Simulation summary

Formula  Space group  Method  Density [g/cm³]  Mean distance to the nearest neighbour [Å]  Lattice constant a [Å]  Lattice constant b [Å]  Lattice constant c [Å]  Mean distance from the Sb site to its 4 nearest neighbours [Å]
Al2 As2 Ga1 Sb1  Imm2  r²SCAN  4.406  2.489  4.126  12.39  5.832  2.637